Simulation summary

tetragonal Ca5Zn4Ge in P4/mmm by r²SCAN → bare intraband plasma frequency ħω_p 5.50 eV, lowest principal unscreened plasma frequency 4.46 eV, position of the lowest plasmon resonance 11.93 eV, Q_LSP (−ε′/ε″) at 633 nm 0.56, percentage of solar radiation absorbed by an opaque slab 30 %, visible transmittance T_vis at a film thickness of 10 nm 40 %
tetragonal Ti12PdZn3 in P4/mmm by r²SCAN → bulk resistivity times mean free path along the axis where the product is largest 41.9 ×10⁻¹⁶ Ω m², spin polarization P of the electric current 2 %
monoclinic Ag2Cr3TaS8 in Pm by r²SCAN → shortest Ta–S distance 2.35 Å, shortest Cr–S distance 2.36 Å, shortest Ag–S distance 2.43 Å
Nb2Co2GaBi in I-42d by PBEsol → C13 101.2 GPa, C33 293.8 GPa, C44 70.94 GPa, ν (Hill average) 0.291, isotropic aggregate VP 5.330 km s⁻¹, transverse wave speed cT in a polycrystalline solid 2.895 km s⁻¹
sillenite Bi12SiO20, Sn incorporated on the Bi sublattice by r²SCAN with HSE06 band edges → photoluminescence linewidth at 300 K for recombination of a conduction-band electron with the defect in charge state 0 0.64 eV
rhombohedral CePaN2 in R-3m by r²SCAN → λ_dip (reflectance) 480 nm, minimum reflectance of the dip 24 %
BaGe2O5 in Cmce, O vacancy, site 8e at 0.25 0.25 0.25, in the growth that favours it most by r²SCAN with HSE06 band edges → defect formation energy ΔHD,q (q = +2, EF = EV) -4.23 eV, defect formation energy ΔHD,q (q = 0, EF = EV) 1.84 eV
orthorhombic MgV2O5 in Cmcm by r²SCAN+U → V NQCC (absolute value) 9.90 MHz, maximum vanadium nuclear quadrupole resonance (NQR) frequency 2.12 MHz
tetragonal SrNiF4 in I4/mcm by r²SCAN+U → E above hull 107 meV atom⁻¹, mass density 4.37 g/cm^3
monoclinic Hf2CoSi2 in C2/m, biaxially strained by +1.5% in the (001) plane by PBEsol → cell volume per atom 15.5 Å³ per atom
tetragonal K2PbCoO4 in I-4 by r²SCAN+U → density of states effective mass for electrons 0.23 m₀, effective density of states for electrons at T = 300 K 2.8e+18 cm⁻³, energy offset of the next same-spin conduction band 4.89 eV, energy distance to the bottom of the conduction band of opposite spin 0.15 eV, effective mass of a hole (m*h) 2.4 m₀, hole density-of-states effective mass 4.7 m₀
rhombohedral Rb3MoO3F3 in R3 by r²SCAN → cell volume per atom 19.0 Å³ per atom